Computed values

Calculations on BaSrTe4 [P4/nbm] with HSE06 + SOC yield a conductivity-to-relaxation-time ratio (undoped, a direction, 600 K) of 0.0014 ×10¹⁸ per Ω m s, a conductivity-to-relaxation-time ratio (undoped, a direction, 900 K) of 0.056 ×10¹⁸ per Ω m s, a ratio of c-axis electrical conductivity to relaxation time at 600 K without doping of 0.00020 ×10¹⁸ per Ω m s and a ratio of c-axis electrical conductivity to relaxation time at 900 K without doping of 0.0068 ×10¹⁸ per Ω m s.
With r²SCAN + SOC, we obtain for Cd3Te2S [P3m1] (remark: The undoped crystal's own electrons and holes change the coefficient by 10 μV/K or more up to 10¹⁸ per cm³ at 600 K and up to 10¹⁹ at 900 K, and the second set's often at heavier doping and lower temperature too. Those values, of which some even have their sign reversed, hang on the gap, and on giving electrons and holes the same relaxation time. r2SCAN usually makes a gap too narrow. HSE06 gives these bands a gap of 0.70 eV) a 300 K conductivity-to-relaxation-time ratio (undoped) of 0.0013 ×10¹⁸ per Ω m s, a 600 K conductivity-to-relaxation-time ratio (undoped) of 0.090 ×10¹⁸ per Ω m s and a 900 K conductivity-to-relaxation-time ratio (undoped) of 0.45 ×10¹⁸ per Ω m s.
With r²SCAN + SOC, we obtain for La2AuAs2O [C2/m] (remark: The undoped crystal's own electrons and holes change the coefficient by 10 μV/K or more up to 10¹⁹ per cm³ at 300 K, up to 10²⁰ at 600 K and up to 10²⁰ at 900 K, and the second set's often at heavier doping and lower temperature too. Those values, of which some even have their sign reversed, hang on the gap, and on giving electrons and holes the same relaxation time. r2SCAN usually makes a gap too narrow. HSE06 gives these bands a gap of 0.27 eV) a 300 K conductivity-to-relaxation-time ratio (undoped) of 0.26 ×10¹⁸ per Ω m s, a 600 K conductivity-to-relaxation-time ratio (undoped) of 2.1 ×10¹⁸ per Ω m s and a 900 K conductivity-to-relaxation-time ratio (undoped) of 5.1 ×10¹⁸ per Ω m s.
With r²SCAN + SOC, we obtain for HoAuGe [P63mc] (remark: The undoped crystal's own electrons and holes change the coefficient by 10 μV/K or more up to 10²⁰ per cm³ at 300 K, up to 10²⁰ at 600 K and up to 10²⁰ at 900 K, and the second set's often at heavier doping and lower temperature too. Those values, of which some even have their sign reversed, hang on the overlap, and on giving electrons and holes the same relaxation time. r2SCAN can close a real gap. In the DFT code and without spin-orbit coupling, HSE06 gives these bands no gap) a conductivity-to-relaxation-time ratio (undoped, a direction, 300 K) of 32 ×10¹⁸ per Ω m s, a conductivity-to-relaxation-time ratio (undoped, a direction, 600 K) of 38 ×10¹⁸ per Ω m s, a conductivity-to-relaxation-time ratio (undoped, a direction, 900 K) of 44 ×10¹⁸ per Ω m s, a ratio of c-axis electrical conductivity to relaxation time at 300 K without doping of 12 ×10¹⁸ per Ω m s, a ratio of c-axis electrical conductivity to relaxation time at 600 K without doping of 15 ×10¹⁸ per Ω m s and a ratio of c-axis electrical conductivity to relaxation time at 900 K without doping of 20 ×10¹⁸ per Ω m s.
With HSE06 + SOC, we obtain for BaAu2GeSe2S2 [C2] a 900 K conductivity-to-relaxation-time ratio (undoped) of 0.0010 ×10¹⁸ per Ω m s.
Calculations on Ca3Al2P4 (calcium aluminum phosphide) [C2/c] with HSE06 + SOC yield a 900 K conductivity-to-relaxation-time ratio (undoped) of 2.9e-05 ×10¹⁸ per Ω m s.
Calculations on CrB-type niobium monoboride with HSE06 + SOC yield a conductivity-to-relaxation-time ratio (undoped, a direction, 300 K) of 370 ×10¹⁸ per Ω m s, a conductivity-to-relaxation-time ratio (undoped, a direction, 600 K) of 370 ×10¹⁸ per Ω m s, a conductivity-to-relaxation-time ratio (undoped, a direction, 900 K) of 370 ×10¹⁸ per Ω m s, an intrinsic σ/τ along b at 300 K of 560 ×10¹⁸ per Ω m s, an intrinsic σ/τ along b at 600 K of 560 ×10¹⁸ per Ω m s and an intrinsic σ/τ along b at 900 K of 560 ×10¹⁸ per Ω m s.
With r²SCAN + SOC, we obtain for rhombohedral AgBiSe2 [R-3m] (remark: The undoped crystal's own electrons and holes change the coefficient by 10 μV/K or more up to 10¹⁸ per cm³ at 300 K, up to 10¹⁹ at 600 K and up to 10²⁰ at 900 K, and the second set's often at heavier doping and lower temperature too. Those values hang on the gap, and on giving electrons and holes the same relaxation time. r2SCAN usually makes a gap too narrow. HSE06 gives these bands a gap of 0.38 eV) a conductivity-to-relaxation-time ratio (undoped, a direction, 300 K) of 0.045 ×10¹⁸ per Ω m s, a conductivity-to-relaxation-time ratio (undoped, a direction, 600 K) of 1.4 ×10¹⁸ per Ω m s, a conductivity-to-relaxation-time ratio (undoped, a direction, 900 K) of 5.7 ×10¹⁸ per Ω m s, a ratio of c-axis electrical conductivity to relaxation time at 300 K without doping of 0.023 ×10¹⁸ per Ω m s, a ratio of c-axis electrical conductivity to relaxation time at 600 K without doping of 0.69 ×10¹⁸ per Ω m s and a ratio of c-axis electrical conductivity to relaxation time at 900 K without doping of 3.1 ×10¹⁸ per Ω m s.
Calculations on indium monoxide [I4/mmm] with HSE06 + SOC yield a conductivity-to-relaxation-time ratio (undoped, a direction, 900 K) of 0.00014 ×10¹⁸ per Ω m s and a ratio of c-axis electrical conductivity to relaxation time at 900 K without doping of 0.00055 ×10¹⁸ per Ω m s.
Calculations on stannite copper cadmium germanium selenide with r²SCAN + SOC (remark: The undoped crystal's own electrons and holes change the coefficient by 10 μV/K or more up to 10¹⁹ per cm³ at 300 K, up to 10¹⁹ at 600 K and up to 10²⁰ at 900 K, and the second set's often at heavier doping and lower temperature too. Those values, of which some even have their sign reversed, hang on the gap, and on giving electrons and holes the same relaxation time. r2SCAN usually makes a gap too narrow. HSE06 gives these bands a gap of 0.82 eV) yield a 300 K conductivity-to-relaxation-time ratio (undoped) of 0.13 ×10¹⁸ per Ω m s, a 600 K conductivity-to-relaxation-time ratio (undoped) of 0.82 ×10¹⁸ per Ω m s and a 900 K conductivity-to-relaxation-time ratio (undoped) of 2.0 ×10¹⁸ per Ω m s.
Calculations on Rb2PdI2Br4 [I4/mmm] with r²SCAN + SOC (remark: The undoped crystal's own electrons and holes change the coefficient by 10 μV/K or more up to 10¹⁸ per cm³ at 300 K, up to 10¹⁹ at 600 K and up to 10²⁰ at 900 K, and the second set's often at heavier doping and lower temperature too. Those values, of which some even have their sign reversed, hang on the gap, and on giving electrons and holes the same relaxation time. r2SCAN usually makes a gap too narrow. HSE06 gives these bands a gap of 0.85 eV) yield a 300 K conductivity-to-relaxation-time ratio (undoped) of 0.0097 ×10¹⁸ per Ω m s, a 600 K conductivity-to-relaxation-time ratio (undoped) of 0.51 ×10¹⁸ per Ω m s and a 900 K conductivity-to-relaxation-time ratio (undoped) of 2.6 ×10¹⁸ per Ω m s.
Calculations on Ca4BiAsO [I4mm] with HSE06 + SOC yield a 600 K conductivity-to-relaxation-time ratio (undoped) of 9.7e-06 ×10¹⁸ per Ω m s and a 900 K conductivity-to-relaxation-time ratio (undoped) of 0.0012 ×10¹⁸ per Ω m s.
Calculations on CaCuSb (calcium copper antimonide) [P63/mmc] with HSE06 + SOC yield a 300 K conductivity-to-relaxation-time ratio (undoped) of 0.32 ×10¹⁸ per Ω m s, a 600 K conductivity-to-relaxation-time ratio (undoped) of 2.2 ×10¹⁸ per Ω m s and a 900 K conductivity-to-relaxation-time ratio (undoped) of 5.1 ×10¹⁸ per Ω m s.
Calculations on BaAg2SiSe4 [I222] with HSE06 + SOC yield a conductivity-to-relaxation-time ratio (undoped, a direction, 600 K) of 2e-05 ×10¹⁸ per Ω m s, a conductivity-to-relaxation-time ratio (undoped, a direction, 900 K) of 0.0020 ×10¹⁸ per Ω m s, an intrinsic σ/τ along b at 600 K of 1.5e-05 ×10¹⁸ per Ω m s, an intrinsic σ/τ along b at 900 K of 0.0015 ×10¹⁸ per Ω m s, a ratio of c-axis electrical conductivity to relaxation time at 600 K without doping of 9.5e-06 ×10¹⁸ per Ω m s and a ratio of c-axis electrical conductivity to relaxation time at 900 K without doping of 0.00098 ×10¹⁸ per Ω m s.
With r²SCAN + SOC, we obtain for BaAu2SnSe3S [P1] (remark: The undoped crystal's own electrons and holes change the coefficient by 10 μV/K or more up to 10¹⁸ per cm³ at 900 K, and the second set's often at heavier doping and lower temperature too. Those values hang on the gap, and on giving electrons and holes the same relaxation time. r2SCAN usually makes a gap too narrow. HSE06 gives these bands a gap of 1.29 eV) a 600 K conductivity-to-relaxation-time ratio (undoped) of 0.00068 ×10¹⁸ per Ω m s and a 900 K conductivity-to-relaxation-time ratio (undoped) of 0.023 ×10¹⁸ per Ω m s.
Calculations on chalcopyrite copper gallium diselenide with r²SCAN + SOC (remark: The undoped crystal's own electrons and holes change the coefficient by 10 μV/K or more up to 10¹⁸ per cm³ at 600 K and up to 10¹⁹ at 900 K, and the second set's often at heavier doping and lower temperature too. Those values, of which some even have their sign reversed, hang on the gap, and on giving electrons and holes the same relaxation time. r2SCAN usually makes a gap too narrow. HSE06 gives these bands a gap of 1.30 eV) yield a 300 K conductivity-to-relaxation-time ratio (undoped) of 3e-05 ×10¹⁸ per Ω m s, a 600 K conductivity-to-relaxation-time ratio (undoped) of 0.019 ×10¹⁸ per Ω m s and a 900 K conductivity-to-relaxation-time ratio (undoped) of 0.21 ×10¹⁸ per Ω m s.
Calculations on BaYAuSe3 (barium yttrium gold selenide) [Cmcm] with r²SCAN + SOC yield a conductivity-to-relaxation-time ratio (undoped, a direction, 900 K) of 0.0010 ×10¹⁸ per Ω m s, an intrinsic σ/τ along b at 900 K of 0.00027 ×10¹⁸ per Ω m s and a ratio of c-axis electrical conductivity to relaxation time at 900 K without doping of 0.00041 ×10¹⁸ per Ω m s.
With r²SCAN + SOC, we obtain for CdZnSi2P4 [I-4] a 900 K conductivity-to-relaxation-time ratio (undoped) of 0.00025 ×10¹⁸ per Ω m s.
Calculations on InGeS3 [C2/m] with r²SCAN + SOC (remark: The undoped crystal's own electrons and holes change the coefficient by 10 μV/K or more up to 10¹⁹ per cm³ at 900 K, and the second set's often at heavier doping and lower temperature too. Those values hang on the gap, and on giving electrons and holes the same relaxation time. r2SCAN usually makes a gap too narrow. HSE06 gives these bands a gap of 1.41 eV) yield an intrinsic conductivity per unit relaxation time (σ/τ) along the best-conducting principal axis at T = 600 K of 0.0030 ×10¹⁸ per Ω m s, an intrinsic conductivity per unit relaxation time (σ/τ) along the best-conducting principal axis at T = 900 K of 0.11 ×10¹⁸ per Ω m s, a relaxation-time-normalized conductivity at 600 K (undoped, second-highest principal value) of 0.00072 ×10¹⁸ per Ω m s, a relaxation-time-normalized conductivity at 900 K (undoped, second-highest principal value) of 0.022 ×10¹⁸ per Ω m s, an electrical conductivity divided by relaxation time (undoped, third-best conducting axis, 600 K) of 0.00050 ×10¹⁸ per Ω m s and an electrical conductivity divided by relaxation time (undoped, third-best conducting axis, 900 K) of 0.015 ×10¹⁸ per Ω m s.
With HSE06 + SOC, we obtain for AuSiAs [C2] an intrinsic conductivity per unit relaxation time (σ/τ) along the best-conducting principal axis at T = 600 K of 0.0083 ×10¹⁸ per Ω m s, an intrinsic conductivity per unit relaxation time (σ/τ) along the best-conducting principal axis at T = 900 K of 0.22 ×10¹⁸ per Ω m s, a relaxation-time-normalized conductivity at 600 K (undoped, second-highest principal value) of 0.0034 ×10¹⁸ per Ω m s, a relaxation-time-normalized conductivity at 900 K (undoped, second-highest principal value) of 0.11 ×10¹⁸ per Ω m s, an electrical conductivity divided by relaxation time (undoped, third-best conducting axis, 600 K) of 0.0030 ×10¹⁸ per Ω m s and an electrical conductivity divided by relaxation time (undoped, third-best conducting axis, 900 K) of 0.083 ×10¹⁸ per Ω m s.
Calculations on Li3DySb2 [P-3m1] with r²SCAN + SOC (remark: The undoped crystal's own electrons and holes change the coefficient by 10 μV/K or more up to 10¹⁹ per cm³ at 300 K, up to 10²⁰ at 600 K and up to 10²⁰ at 900 K, and the second set's often at heavier doping and lower temperature too. Those values, of which some even have their sign reversed, hang on the overlap, and on giving electrons and holes the same relaxation time. r2SCAN can close a real gap. In the DFT code and without spin-orbit coupling, HSE06 gives these bands a gap of 0.12 eV) yield a 300 K conductivity-to-relaxation-time ratio (undoped) of 4.6 ×10¹⁸ per Ω m s, a 600 K conductivity-to-relaxation-time ratio (undoped) of 7.5 ×10¹⁸ per Ω m s and a 900 K conductivity-to-relaxation-time ratio (undoped) of 11 ×10¹⁸ per Ω m s.
With r²SCAN + SOC, we obtain for AgBiZnO4 [Imma] (remark: The undoped crystal's own electrons and holes change the coefficient by 10 μV/K or more up to 10²¹ per cm³ at 300 K, up to 10²¹ at 600 K and up to 10²¹ at 900 K, and the second set's often at heavier doping and lower temperature too. Those values, of which some even have their sign reversed, hang on the overlap, and on giving electrons and holes the same relaxation time. r2SCAN can close a real gap. HSE06 gives these bands a gap of 0.37 eV; The holes are so heavy that they may hop rather than move in bands, which the calculation assumes) a ratio of c-axis electrical conductivity to relaxation time at 300 K without doping of 7.3 ×10¹⁸ per Ω m s, a ratio of c-axis electrical conductivity to relaxation time at 600 K without doping of 13 ×10¹⁸ per Ω m s and a ratio of c-axis electrical conductivity to relaxation time at 900 K without doping of 19 ×10¹⁸ per Ω m s.
Calculations on HgCd4Te5 [R3m] with HSE06 + SOC yield a conductivity-to-relaxation-time ratio (undoped, a direction, 600 K) of 0.0020 ×10¹⁸ per Ω m s and a conductivity-to-relaxation-time ratio (undoped, a direction, 900 K) of 0.040 ×10¹⁸ per Ω m s.
With HSE06 + SOC, we obtain for ordered GeTe0.5Se0.5 [Pmc21] a 300 K conductivity-to-relaxation-time ratio (undoped) of 0.0019 ×10¹⁸ per Ω m s, a 600 K conductivity-to-relaxation-time ratio (undoped) of 0.24 ×10¹⁸ per Ω m s and a 900 K conductivity-to-relaxation-time ratio (undoped) of 1.6 ×10¹⁸ per Ω m s.